Q: What does r2SCAN+D3(BJ) give for monoclinic Nb₃WS₈ (space group C2/m)?
A: The volume of the unit cell is 451.3 Å³ and the number of formula units Z is 2.

Task: estimate the r2SCAN+U result for monoclinic Cr₄O(PO₄)₂ (space group P2₁/c).
Answer: unit cell volume (60 atoms) 694.2 Å³

Task: estimate the r2SCAN meta-GGA result for orthorhombic Mg₃Ag₃Au₂ (space group Pmmm).
Answer: conventional cell volume (8 atoms) 140.5 Å³

Q: What does DFT (PBE) give for rhombohedral Sn₃Si₅ (space group R3m)?
A: The unit-cell volume (hexagonal axes, 24 atoms) is 622.8 Å³.